Q: What does r2SCAN+rVV10 give for barium bismuth telluride (BaBi$_2$Te$_4$) in Cmcm?
A: The ΔE$_f$ is -0.74 eV atom⁻¹.

Task: estimate the HSE result for LiTiIrSn in F-43m (remark: without LO-TO splitting).
Answer: maximum zone-center phonon frequency (no LO-TO splitting) 414 cm-1

Q: What does r2SCAN+rVV10 give for thallium lead selenide (Tl$_2$Pb$_2$Se$_3$) in C2/m?
A: The energy above hull (E$_{hull}$) is 32 meV atom⁻¹, the cohesion energy is 3.25 eV atom⁻¹, the ρ is 8.29 g/cm^3 and the formation energy E$_f$ calculated with spin–orbit coupling (SOC) is -0.452 eV atom⁻¹.

Task: estimate the r²SCAN result for the Sr-La-Au compound Sr$_2$LaAu in P4mm.
Answer: ρλ product along the least favorable axis 200 ×10⁻¹⁶ Ω m²

Task: estimate the DD-RSH-CAM result for an interstitial H atom (H$_{\mathrm{i}}$) in strontium hafnium oxide (Sr$_2$Hf$_3$O$_8$) in C2/m.
Answer: transition level ε(+/−) measured from the VBM 5.53 eV and transition level ε(+/−) measured down from the CBM 2.11 eV

Q: What does r²SCAN give for bismuth hafnium titanium oxide (Bi$_2$Hf$_{31}$Ti$_{11}$O$_{88}$) in P1?
A: The ΔE$_f$ is -3.52 eV atom⁻¹.

Task: estimate the r2SCAN+U result for LaCoB$_5$O$_{10}$ in P2$_1$/c.
Answer: ΔE$_f$ -2.77 eV atom⁻¹

Task: estimate the PET-MAD-S 1.6 (machine-learned potential) result for CdZn$_3$S$_3$Se in Amm2.
Answer: wavenumber of the lowest-lying optical phonon at the Brillouin zone centre (negative if imaginary) 40.39 cm-1

Task: estimate the r2SCAN+U+rVV10 result for FeOCl (iron(III) oxychloride) in Pmmn (temperature: 300 K).
Answer: lattice contribution to the thermal conductivity parallel to a 16 W m⁻¹ K⁻¹, phonon thermal conductivity along b 12 W m⁻¹ K⁻¹ and lattice part of the thermal conductivity along c 1.4 W m⁻¹ K⁻¹

Q: What does r2SCAN with HSE06 band edges give for the Be self-interstitial (Be$_{\mathrm{i}}$) in cadmium beryllium sulfide (Cd$_4$BeS$_5$) in I-4 (remark: further charges may be stable)?
A: The transition level ε(2+/+) measured from the VBM is 2.47 eV, the transition level ε(2+/+) measured down from the CBM is 0.13 eV, the transition level ε(+/0) measured from the VBM is 2.56 eV and the transition level ε(+/0) measured down from the CBM is 0.03 eV.

Task: estimate the r²SCAN result for the (001) surface of CeOs2B2 in Fddd (ending in Os over CeB2).
Answer: on-site magnetic moment μ of the outermost Ce atoms 0.72 Bohr magnetons

Q: What does r²SCAN give for manganese iron rhodium arsenide (Mn$_3$Fe$_2$RhAs$_3$) in Amm2?
A: The modulus of rigidity is 57.3 GPa, the Young's modulus of elasticity is 151 GPa, the Poisson coefficient is 0.31, the ρ is 8.00 g/cm^3, the bulk modulus (K) is 135 GPa and the universal anisotropy factor A$_U$ is 0.05.